Simulation summary

r²SCAN gives VW (space group P4/nmm) an ε_2 at 3 eV excluding the intraband (Drude) term of 21 and an ε_2 at 5 eV excluding the intraband (Drude) term of 17.

PBEsol gives ScGa2AlN4 (space group P3m1) an enthalpy of formation of -1.1 eV per atom.

r²SCAN gives Mn2CoSn3 (space group Cmmm) a size of the spin moment per manganese atom with spin-orbit interaction included of 3.46 Bohr magnetons, a size of the spin moment per cobalt atom with spin-orbit interaction included of 1.66 Bohr magnetons and a net spin moment with SOC of 8.02 μB per formula unit.

r2SCAN with HSE06 band edges gives a Na-on-Pd antisite (Na_Pd) in Na2PdP2O7 (space group C2/c) (remark: further charges may be stable) a (0/1-) thermodynamic transition level above the valence band edge of 1.49 eV and a (0/1-) thermodynamic transition level below the conduction band edge of 2.21 eV.

PET-OMAD-S (machine-learned potential) gives Cd4SnTe5 (space group Immm) a bulk modulus K of 50 GPa.

r²SCAN predicts that CaCuAs2 (space group Cmcm) has an electronic density of states at the Fermi level N(E_F) of 0.27 per eV per atom.

HSE06 + SOC gives MgHg2Se2S (space group Cmc21) a S (undoped, 900 K) of -552 uV/K.

r2SCAN+rVV10 gives Sr8Au2N (space group C2/m) a net magnetic moment μ of 0.1 μB per atom.